Simulation summary

Crystal & Symmetry & System & Functional & Remark & Result & experimental value \\
\hline
Al1 Ni1 Pt1 Rh1 & I$\bar{4}$m2 & - & r²SCAN + SOC & - & orbital moments (spins along c, Ni) 0.077 μB; orbital moments (spins along c, Pt) 0.052 μB; orbital moments (spins along a, Pt) 0.039 μB & - \\
C-type yttrium oxide & - & Ge$_{\mathrm{Y}}$–N$_{\mathrm{O}}$ & DFT-r2SCAN & Ge_Y–N_O(+5) may not be converged & binding energy (positive if they attract) (Ge_Y(+1) + N_O(+4) → Ge_Y–N_O(+5)) 0.08 eV & - \\
mu-phase Ta$_7$Ni$_6$ & - & - & PET-OMat-S (machine-learned potential) & - & volume 14 Å³/atom & - \\
Cl11 Cs1 Sn5 & C2/m & - & r²SCAN+rVV10 & - & nearest neighbours (Sn–Cl) 2.60 Å; nearest neighbours (Cs–Cl) 3.51 Å & - \\
Au4 C6 Zr9 & R$\bar{3}$m & - & DFT-r2SCAN & - & energy above competing phases 39 meV/atom; cohesive energy 6.66 eV/atom; states at Fermi level 0.50 per eV per atom & - \\
BiMgAuTe3 & P21/m & - & r²SCAN+rVV10 & has imaginary modes & most imaginary phonon frequency -22 cm-1; highest phonon frequency 264 cm-1 & - \\
TaNi4Rh & F-43m & - & DFT-r2SCAN & - & elastic constant (C11) 419 GPa; elastic constant (C12) 171 GPa; elastic constant (C44) 133 GPa & - \\
lucabindiite (KAs$_4$O$_6$Cl) & - & - & r²SCAN+rVV10 & - & bulk over shear modulus 2.64; longitudinal sound speed 4.42 km/s; transverse sound speed 2.22 km/s; mean sound speed 2.49 km/s; Debye temperature 287 K; minimum lattice thermal conductivity 0.74 W/(m K) & - \\
ordered Ta$_{0.5}$Nb$_{0.5}$O$_2$ & I4$_1$md & - & DFT-r2SCAN & - & shear modulus 89.4 GPa; Young's modulus 241 GPa; Poisson ratio 0.35; density 7.92 g/cm³; hydrostatic bulk modulus 264 GPa; universal anisotropy index 0.70 & - \\
B4 Cr3 & Immm & - & DFT-r2SCAN & - & states at the Fermi level per eV per atom of its element (Cr 3d) 0.87; states at the Fermi level per eV per atom of its element (B 2p) 0.092 & - \\
ordered Ba$_{0.5}$Sr$_{0.5}$ (10$\bar{1}$0) & P$\bar{3}$m1 & film 7.4 angstroms in thickness & WC & doubtful & density of states within about 0.2 eV of the Fermi level 2.138 states/eV per atom & - \\
HfTaSe3Te & Pm & - & optB88-vdW & doubtful: it includes the strain energy of another functional's geometry & formation energy -0.9 eV/atom & - \\
As1 S3 Y1 & Ama2 & - & r²SCAN and r²SCAN+rVV10 & - & largest Pockels coefficient 9.90 pm/V; largest n3r 142 pm/V; largest n3r over the permittivity along the field 15.1 pm/V & - \\
Mn-cordierite (Mn$_2$Al$_4$Si$_5$O$_{18}$) & - & - & r²SCAN+U & - & electrons per atom (filled shells, O 2p) 5.2; band centre from the valence band top (filled shells, O 2p) -3.70 eV & - \\
Co1 Mo2 W2 (010) & Cm & film 4.7 angstroms in thickness & DFT-HSE06 & - & calculated band gap 0.0 eV & - \\
YBiTe3 & R3m & at 300 K & r²SCAN+rVV10 & - & lattice thermal conductivity within one 100 nm grain (a) 2.0 W/(m K); lattice thermal conductivity within one 100 nm grain (b) 2.0 W/(m K); lattice thermal conductivity within one 100 nm grain (c) 0.45 W/(m K) & - \\
monazite-type lanthanum chromate(V) & - & - & r²SCAN+U & - & bulk modulus 106 GPa & - \\
Sb2 Si1 Zn1 (101) & I$\bar{4}$2d & terminated by a half-occupied layer of Sb, with Zn, Sb and Si beneath & r²SCAN+rVV10 & - & surface energy 0.7 J/m2 & - \\
NdAlO3 & R-3c & - & DFT-r2SCAN & - & formation energy -3.6 eV/atom & formation enthalpy -1794.1 kJ/mol (perovskite, 298 K) \\
B1 F2 K1 O1 & P2$_1$/c & point defect Pr$_{\mathrm{K}}$, site 4e, (x, y, z) = (0.35, 0.72, 0.85), μ limit with the lowest defect E$_{form}$ & r²SCAN with HSE06 band edges & further charges may be stable & formation energy with Fermi level at valence band top (charge +2) -6.52 eV; formation energy with Fermi level at valence band top (charge 0) 5.82 eV & - \\
Li1 O6 Sc1 Ti2 & R3 & - & r²SCAN+rVV10 & doubtful & hole mass (harmonic mean over directions) 3.005 m_e & - \\
Ba2 I6 Sn1 & C2/m & - & r²SCAN+rVV10 & without LO-TO splitting & highest zone-center phonon 116 cm-1 & - \\
Co5RhO8 & R-3m & - & DFT-HSE06 & - & calculated least direct gap 3.04 eV & - \\
Au2 Cs3 K1 P2 & Pm & - & r²SCAN+D4 & doubtful & mean electronic relative permittivity 6.235; long-wavelength refractive index (mean over directions) 2.497 & - \\
Ga1 Li1 Ni1 Pt1 & F$\bar{4}$3m & - & DFT-HSE06 & - & volume 12 Å³/atom & - \\
KPuSn2F8 & P-1 & - & DFT-r2SCAN & - & magnetisation 0.27 T & - \\
C$_{12}$H$_{14}$N$_2$O$_6$P$_2$Zn & P$\bar{1}$ & - & r²SCAN+rVV10 & - & bulk modulus 23 GPa & - \\
alpha-carbon monoxide & - & under 2 GPa & DD-RSH-CAM & - & calculated band gap 11.6 eV & - \\
Cl1 H2 Ho1 O2 & P2$_1$/m & for T = 300 K & r²SCAN+rVV10 & - & lattice thermal conductivity within one 100 nm grain (a) 3.5 W/(m K); lattice thermal conductivity within one 100 nm grain (b) 6.0 W/(m K) & - \\
Ca$_3$SnO(110) [Pm$\bar{3}$m]/As$_2$Se$_3$(010) [P2$_1$/c] heterojunction & - & - & r²SCAN+rVV10 with HSE06 band edges & - & valence offset (film less substrate) 1.66 eV; conduction offset (film less substrate) -0.07 eV & - \\
Al1 F6 In1 V1 & P312 & - & r²SCAN+U & - & mean spins with what they induce (V) 3 μB & - \\
Fe4 V3 & R$\bar{3}$ & - & DFT-r2SCAN & - & mean Bader charge (V) 0.81 e; mean Bader charge (Fe) -0.61 e & - \\